Calculated properties

A self-trapped hole (STH) in Na$_2$UO$_2$(P$_2$O$_7$) [#33] was studied in r²SCAN, where its polaron stabilization energy equals 0.82 eV, its energy level above the valence band maximum equals 2.11 eV and its energy cost of the lattice distortion equals 1.29 eV.
Within r²SCAN, Y$_2$Ag$_3$Ga [#25] is found to have a ρλ along the worst axis of 23.0 ×10⁻¹⁶ Ω m².
Within r²SCAN+rVV10 shifted to the HSE06 gap, Tl$_2$CaMgBr$_6$ [#148] is found to have an ordinary-ray index of refraction at a wavelength of 589 nm of 2.03 and a n (E ∥ c, λ = 589 nm) of 1.99.
Within r²SCAN, Ba$_2$Al$_4$Ge$_3$Si [#115] is found to have a mean atoms-in-molecules (AIM) basin volume for Ba of 25.9 Å^3, a mean atoms-in-molecules (AIM) basin volume for Al of 12.8 Å^3, a mean atoms-in-molecules (AIM) basin volume for Ge of 31.9 Å^3 and a mean atoms-in-molecules (AIM) basin volume for Si of 29.4 Å^3.
Within r²SCAN+U shifted to the HSE06 gap, Ba$_2$FeInO$_5$ [#74] is found to have a refractive index at 589 nm for light polarized along a of 2.06, a refractive index for 589 nm light polarised parallel to the b-axis of 2.09 and a n (E ∥ c, λ = 589 nm) of 2.07.
Li substituting for Pd (next to 7 In, 6 Pd and 1 Zn) in Pd6ZnIn5 [C2/m] (1 in 12) was studied in r²SCAN+rVV10, where its DOS near E$_F$ (about ±0.4 eV) equals 0.304 states/eV per atom.
Within r²SCAN, Sc$_4$Hf$_2$Sn$_3$C$_3$ [#15] is found to have a mean atoms-in-molecules (AIM) basin volume for Sc of 10.8 Å^3, a mean atoms-in-molecules (AIM) basin volume for Hf of 14.1 Å^3, a mean atoms-in-molecules (AIM) basin volume for Sn of 31.0 Å^3 and a mean atoms-in-molecules (AIM) basin volume for C of 16.7 Å^3.
Within r²SCAN, Y$_4$Al$_2$O [#139] is found to have a DOS near E$_F$ (about ±0.2 eV) of 0.430 states/eV per atom.
V2CrCo [P4/mmm] was studied in r²SCAN with spin–orbit coupling, where its orbital magnetic moment of vanadium with spins along c equals -0.005 μB, its orbital magnetic moment of cobalt with spins along c equals 0.028 μB, its V orbital magnetic moment (spin quantization axis along a) equals -0.004 μB, its Cr orbital magnetic moment (spin quantization axis along a) equals -0.005 μB and its Co orbital magnetic moment (spin quantization axis along a) equals 0.031 μB.
Within r²SCAN, Ca$_5$Ge$_3$O [#140] is found to have a Ca 3d projected DOS at the Fermi level (states/eV per Ca atom) of 0.053, a Ge 4s projected DOS at the Fermi level (states/eV per Ge atom) of 0.001, a Ge 4p projected DOS at the Fermi level (states/eV per Ge atom) of 0.20 and an O 2p projected DOS at the Fermi level (states/eV per O atom) of 0.006.
C$_{10}$H$_{18}$N$_8$NiO$_2$ [#2] was studied in r²SCAN+rVV10, where its bulk modulus B$_0$ equals 15 GPa.
RbAuBr$_4$ (rubidium tetrabromoaurate) [#14] was studied in r²SCAN with spin–orbit coupling (remark: The undoped crystal's own electrons and holes change the coefficient by 10 μV/K or more up to 10¹⁸ per cm³ at 900 K, and the second set's often at heavier doping and lower temperature too. Those values hang on the gap, and on giving electrons and holes the same relaxation time. r2SCAN usually makes a gap too narrow; The holes are so heavy that they may hop rather than move in bands, which the calculation assumes), where its thermopower S (undoped, best-conducting direction, 900 K) equals -317 μV/K and its thermoelectric power of the undoped crystal along its least conducting principal axis at 900 K equals 385 μV/K.
Within r²SCAN with spin–orbit coupling, VFe$_3$As$_4$ [#6] is found to have a spin-only magnetisation of 0.30 T.
C$_{13}$H$_{10}$N$_2$O$_4$ [#4] was studied in r²SCAN+rVV10, where its d$_{NN}$(H–N) equals 1.02 Å, its d$_{NN}$(C–H) equals 1.08 Å, its d$_{NN}$(C–O) equals 1.22 Å, its d$_{NN}$(O–N) equals 1.23 Å and its C–C nearest-neighbor distance equals 1.38 Å.
Within r²SCAN, ordered Al$_{0.875}$In$_{0.125}$As [#164] (using the Al$_7$InP$_8$ cell parameters) is found to have a reflectance (589 nm) of 49.67 %, a refractive index at a wavelength of 589 nm of 5.312, an extinction coefficient k at 589 nm of 1.540, a refractive index at a wavelength of 193 nm of 1.329 and an extinction coefficient k at 193 nm of 3.211.
Ca3SO6 [R-3] was studied in LAK, where its calculated smallest direct gap equals 4.867 eV.